Calculated properties

| Crystal | Space group | System | Theory | Remark | Result |
|---|---|---|---|---|---|
| Li₅TlCl₈ | Cmmm, No. 65 | - | DFT (r2SCAN) | - | bulk elastic modulus 24 GPa |
| Rb16MgHg7F32 | Pmmm | - | r2SCAN0 | - | volume per atom 20 Å³ per atom |
| CaV₄O₁₀ | Pmm2, No. 25 | v_{Ca}⁰ defect, in the calcium-rich limit | r2SCAN+U | - | change in total magnetization 2 μB |
| NbNi12Si3 | P4/mmm | - | DFT (r2SCAN) | - | spectral width of the hyperbolic regime 0.00 eV; absorptive part ε2 of the interband dielectric function averaged from 800 to 2500 nm 52 |
| Ni₂IrPd | Pmmm, No. 47 | - | DFT (r2SCAN) | - | density of states at the Fermi level with spin-orbit coupling 0.93 per eV per atom |
| Ta4Mo2C3 | P3m1 | - | DFT (LDA) | doubtful: it includes the strain energy of another functional's geometry | formation energy per atom -0.5 eV atom⁻¹ |
| NdP₃O₉ | C222₁, No. 20 | - | DFT (r2SCAN) | 4f levels left out | distance to the convex hull 0.0 meV atom⁻¹; calculated density 3.61 g cm⁻³ |
| LuCuS₂ | P3m1, No. 156 | - | r2SCAN with spin–orbit coupling | - | 900 K intrinsic carrier concentration 1.1e+16 cm⁻³ |
| ordered W₀.₅Mo₀.₅O₂ | Cmmm, No. 65 | - | r2SCAN+U | - | dE_g/dP -17.9 meV/GPa; calculated derivative of the band gap with respect to ln V 4.10 eV; calculated hydrostatic deformation potential of the lowest direct gap (dE/d ln V) 3.89 eV; d(log moment)/d(log volume) 0.12; bulk modulus −V(∂P/∂V) 229 GPa |
| Li2Ir | P6/mmm | - | r2SCAN+rVV10 | - | shear modulus 41 GPa; Young's modulus E 107 GPa |
| Y₃Zn₃Ga₂ | Cmcm, No. 63 | - | DFT (r2SCAN) | - | ε2 at 3 eV excluding the intraband (Drude) term 11; ε2 at 5 eV excluding the intraband (Drude) term 9.1 |
| ZnAl₄As₄Se | R3m, No. 160 | - | SG4 | - | lowest optical phonon frequency at Γ (imaginary shown as negative) 45.81 cm-1 |
| KCuPO4·H2O | P21/c | - | hybrid DFT (HSE06) | - | highest Cu on-site moment magnitude within atom-centered spheres 0.75 μB |
| rhombohedral BN | - | +1% [112̄0] uniaxial strain | GFN1-xTB (tight binding) | - | E_strained − E_unstrained 2.180 meV atom⁻¹; uniaxial stress σ (positive in tension) 7.521 GPa |
| Bi2O2S | I4/mmm | - | hybrid DFT (HSE06) | - | ε_inf 9.23; refractive index 3.04; birefringence Δn 0.280; electronic zero-frequency reflectivity R(0) 0.255; electronic polarizability αe 15.5 Å³ per formula unit |
| La₄MnOSe₆ | P6₃mc, No. 186 | - | DFT (r2SCAN) | - | Vzz(Mn) 0.41 ×10²¹ V/m²; Mn quadrupolar asymmetry parameter ηQ 0.00; unsigned quadrupole coupling constant (QCC) of Mn 3.29 MHz; highest Mn NQR frequency 0.987 MHz; Vzz(O) 0.87 ×10²¹ V/m²; O quadrupolar asymmetry parameter ηQ 0.00 |
| BaAu₂SiSe₄ | I222, No. 23 | - | r2SCAN+rVV10 | - | distance to the convex hull 26 meV atom⁻¹; energy of cohesion 4.03 eV atom⁻¹; calculated density 6.74 g cm⁻³; formation energy with SOC -0.828 eV atom⁻¹ |
| Ra₄PbF₁₀ | R3̄m, No. 166 | - | DFT (r2SCAN) | - | ab-plane hole mass 3.9 m0 |
| Ag₂HgGeSe₃S | Cm, No. 8 | Co_{Ag} defect | the study of a defect (r2SCAN+rVV10, against HSE06's band edges) | - | mid-gap defect formation energy in the most favourable chemical-potential limit 0.36 eV |
| Sc₃Ta₂NbC₆ | C2/m, No. 12 | - | DFT (r2SCAN) | - | dNN(Ta–C) 2.22 Å; dNN(Nb–C) 2.23 Å; dNN(Sc–C) 2.32 Å |
| amorphous As-S-Se-Ge (24 at.% S, 24 at.% Se and 23 at.% Ge, balance As) | - | - | r2SCAN+rVV10 | a learned potential made the glass | mass density (ρ) 3.99 g cm⁻³ |
| F | P21/c | - | r2SCAN+D3(BJ) | doubtful: it relaxed to a cell whose proportions differ from the given one's by over 8% | bulk elastic modulus 12 GPa |
| ScF3 | P6/mmm | - | GW (G₀W₀@r2SCAN) | - | calculated band gap 11.7 eV |
| MnFeBr₆ | C2/c, No. 15 | - | r2SCAN+U+rVV10 | - | calculated band gap 0.5 eV |